Computed values

## Ca$_{3}$Nb$_{4}$O$_{12}$F$_{2}$ in R$\bar{3}$m
r2SCAN results
basal-plane hole effective mass: 1.6 m_e

## C$_{5}$H$_{5}$BrClN in Pca2$_{1}$
r2SCAN+rVV10 results
m$_{h}$* (∥ b): 2.6 m_e
hole effective mass along the c axis: 38 m_e
m$_{h}$* along a: 45 m_e